DFT results

Compound	Space group	Method	Result
La2CeO4Cl2	I4/mmm	r2SCAN	E_f -3.55 eV per atom
NiSnTe	F-43m	PBEsol	magnetic moment 0.00 Bohr magnetons per atom
LuNiB2	Pnma	PBE	magnetic moment 0.00 Bohr magnetons per atom
KLi2ThP2	P-3m1	r2SCAN+rVV10	E_f -0.95 eV per atom